DFT results

Crystal & Symmetry & Method & Bulk modulus [GPa] \\
\hline
RhPdSn2 & #26 & DFT-r2SCAN & 116 \\